Within r2SCAN+rVV10, monoclinic PtCu2Cl4F2 [No. 12] is found to have a crystallographic density Dx of 4.58 g cm⁻³, a signed distance to the hull of all other phases (positive above) of 72 meV/atom and a cohesive energy of the solid of 3.39 eV/atom. orthorhombic Ni3LiB2 [No. 66] was studied in PBE, where its crystallographic density Dx equals 5.77 g cm⁻³, its signed distance to the hull of all other phases (positive above) equals 47 meV/atom, its cohesive energy of the solid equals 5.03 eV/atom and its D(EF) equals 0.36 per eV per atom. monoclinic AgK2F6 [No. 12] was studied in r2SCAN, where its crystallographic density Dx equals 3.72 g cm⁻³, its signed distance to the hull of all other phases (positive above) equals -46 meV/atom and its cohesive energy of the solid equals 3.11 eV/atom. cubic SnAuLi [No. 216] was studied in r2SCAN, where its crystallographic density Dx equals 8.46 g cm⁻³, its signed distance to the hull of all other phases (positive above) equals 13 meV/atom, its cohesive energy of the solid equals 3.17 eV/atom and its D(EF) equals 0.40 per eV per atom. orthorhombic GdSeI [No. 59] was studied in r2SCAN+D3, where its crystallographic density Dx equals 5.56 g cm⁻³ and its signed distance to the hull of all other phases (positive above) equals 9 meV/atom. cubic GaHgMg2 [No. 225] was studied in r2SCAN, where its crystallographic density Dx equals 6.74 g cm⁻³, its signed distance to the hull of all other phases (positive above) equals 39 meV/atom, its cohesive energy of the solid equals 1.84 eV/atom and its D(EF) equals 0.34 per eV per atom. Within r2SCAN+U, SrMnO3 [P63/mmc] is found to have a crystallographic density Dx of 5.12 g cm⁻³. Within r2SCAN, LiTaN2 [R-3m] (no spin) is found to have a crystallographic density Dx of 8.61 g cm⁻³ and a cohesive energy of the solid of 6.01 eV/atom.